DFT results

| formula | symmetry | method | remark | result |
|---|---|---|---|---|
| Cd1 Mn3 N1 | Pm-3m, #221 | DFT-LDA | not the ground state | net magnetic moment 3.65 μB per formula unit |
| Ir1 La1 Se2 Sm5 | Amm2, #38 | DFT (PBEsol) | another spin order may be lower | magnetic moment per formula unit 32.60 μB |
| VMn3Te8 | R-3m | rev-vdW-DF2 | - | magnetic moment 9.91 μB/formula unit |
| Ca2BCF3 | P4/mbm | r2SCAN+rVV10 | - | magnetic moment 0.00 μB/formula unit |
| β-MoCl3 | - | r2SCAN+rVV10 | - | magnetic moment per formula unit 0.00 μB |
| Bh CoPt | P-6m2 | DFT (PBEsol) | - | total magnetic moment 2.19 μB per formula unit |
| Fe1 Ge2 Ru1 Sr1 | I-4m2, #119 | HSE06 hybrid DFT | - | net magnetic moment 2.58 μB per formula unit |
| CaAl2S4 | Fd-3m | r2SCAN+rVV10 | - | net magnetic moment 0.00 μB/formula unit |
| Tb2PtAuZn2 | Pmc21 | DFT (PBE) | 4f moments left out | total magnetic moment per formula unit 0.00 μB |
| VMnCoNi | Pmmm | mBEEF | doubtful; another spin order may be lower | total spin moment 2.69 μB per formula unit |
| Eu1 In1 Mg2 Pd3 | Pmmn, #59 | PBE+U | another spin order may be lower | magnetic moment per formula unit 7.1 μB |
| CeMg4As4 | C2/m | DFT (PBE) | - | total spin moment 0.00 μB/formula unit |
| Co7 Ni1 | P4/nmm, #129 | r2SCAN meta-GGA | - | magnetic moment 13.6 μB/formula unit |
| Pb1 Pd5 Se2 | I4/mmm, #139 | r2SCAN meta-GGA | - | total spin moment 0.00 μB/formula unit |
| Al1 Ir1 Si1 | Cmce, #64 | r2SCAN meta-GGA | - | net magnetic moment 0.00 μB per formula unit |
| F5 I1 Pb2 Sn1 | Cm, #8 | optB86b-vdW | - | total magnetic moment 0.00 μB per formula unit |
| B2O3 | R-3 | r2SCAN+rVV10 | - | total magnetic moment per formula unit 0.00 Bohr magnetons |
| Y11Co4Al9 | Cmmm | r2SCAN meta-GGA | - | total spin moment per formula unit 0.00 μB |
| Be4Ni3Al5O16 | C2/m | HSE06 hybrid DFT | - | net magnetic moment 1.00 μB per formula unit |
| Li2FeS3 | Cm | DFT (PBEsol) | - | total magnetic moment per formula unit 0.01 μB |
| H1 Mn2 O5 V1 | Pnma, #62 | r2SCAN+U | - | magnetic moment 0.00 μB per formula unit |
| Se1 Si1 Zr1 | P4/nmm, #129 | r2SCAN+rVV10 | - | net moment per formula unit 0.00 μB |
| Ti3O4F4 | C2 | r2SCAN+rVV10 | - | total magnetic moment per formula unit 0.00 Bohr magnetons |
| Li3AgS2 | Ibam | HSE06 hybrid DFT | - | net moment per formula unit 0.00 μB |
| tetragonal PbTiO3 | P4mm, #99 | DFT (PBEsol) | - | net moment 0.00 μB/formula unit |
| Al1 Cu1 S2 | Pmc21, #26 | r2SCAN meta-GGA | - | M_tot 0.00 μB per formula unit |
| orthorhombic SmCrO3 | - | r2SCAN+U | in its own antiferromagnetic order; 4f moments left out | magnetic moment per formula unit 0.00 μB |
| Br6 Ce1 Cs1 Na2 | R3, #146 | r2SCAN+U | - | net moment 1.0 μB/formula unit |
| B1 Nb5 Ru4 | P21/m, #11 | r2SCAN meta-GGA | - | net moment per formula unit 0.00 μB |
| As1 Te1 Th1 | P4/nmm, #129 | r2SCAN+rVV10 | - | magnetic moment 0.00 μB/formula unit |
| Mn1 Pt1 | Pmma, #51 | optB88-vdW | - | magnetic moment 0.00 μB/formula unit |
| B6 In2 N2 Sn1 Ti7 | P3m1, #156 | r2SCAN meta-GGA | - | net magnetic moment 0.00 μB per formula unit |